Computed values

According to r²SCAN+U and HSE06, Ba₂La₂CoTe₂O₁₂ in R-3 has a largest ωLO among the polar modes of 725 cm-1.
At the r²SCAN level, Cr5Ga in Cmmm shows a magnetic moment on the gallium atom of -0.06 μB.
At the r²SCAN+rVV10 level, Rb₃CeP₂S₈ in P2₁ shows a net magnetic moment μ of 0.07 μB/atom.
According to r²SCAN, BaSrLa₄Mg₂O₁₀ in I422 has an atomic volume of 15.2 Å³ per atom.
According to HSE06 + SOC, mobile electrons in In₂GeSe₄ in C2/m has a Seebeck coefficient S at T = 900 K and doping concentration 1e+18 cm⁻³ of -111 μV K⁻¹, a Seebeck coefficient S at T = 900 K and doping concentration 1e+19 cm⁻³ of -340 μV K⁻¹, a Seebeck coefficient S at T = 900 K and doping concentration 1e+20 cm⁻³ of -226 μV K⁻¹ and a Seebeck coefficient S at T = 900 K and doping concentration 1e+21 cm⁻³ of -78 μV K⁻¹.
According to r²SCAN, Ta₂FeCo in Amm2 has an interband ε2 averaged over 800–2500 nm of 38.
At the r²SCAN level, Cm4Si3S12 in R3c shows a Bader basin volume averaged over Cm sites of 19.5 Å³, a mean Bader basin volume V_Bader of Si of 5.5 Å³ and a mean Bader basin volume V_Bader of S of 26.7 Å³.
At the r²SCAN level, Sc₆NiTe₂ in P-62m shows a net magnetic moment μ of 0.08 μB/atom.
At the r²SCAN level, the (10-10) surface plane of Zr₅Sb₃P in P6₃/mcm (terminated by Sb over Zr) shows a direction-averaged surface stress (tensile positive) of 2.8 N/m.
At the r²SCAN+rVV10 level, Ba₂IrIn in Cm shows a theoretical density of 6.12 g/cm³.
According to r²SCAN, the (20-21) surface plane of OsIr₃ in P6₃/mmc has a work function Φ of 5.45 eV.
According to r²SCAN, Au₄SnSb in F-43m has a tin electric field gradient (Vzz) of 0.00 ×10²¹ V/m² and an antimony electric field gradient (Vzz) of 0.00 ×10²¹ V/m².